Computed values

DFT-PBEsol predicts that InCoSc2 (space group P4/mmm, #123) has an orbital magnetic moment of the most magnetic element of 0.037 μB. DFT-PBEsol gives MnCo3Al2 (space group P4/mmm) an orbital magnetic moment of the most magnetic element of 0.012 μB, a Hill-averaged Poisson ratio of 0.260, a polycrystalline longitudinal sound velocity of 7.107 km s⁻¹, a polycrystalline shear wave velocity of 4.048 km s⁻¹ and a Debye characteristic temperature from elastic data of 598.5 K.